Simulation summary

- Sc4CN3 (P4/mmm), partner: GaN(10-10): r2SCAN with HSE06's edges n-type Schottky barrier height on GaN(10−10) (r2SCAN with HSE06 band edges) 0.83 eV, hole injection barrier E_F − E_VBM at the junction with GaN(10−10) (r2SCAN, HSE06-corrected band edges) 2.37 eV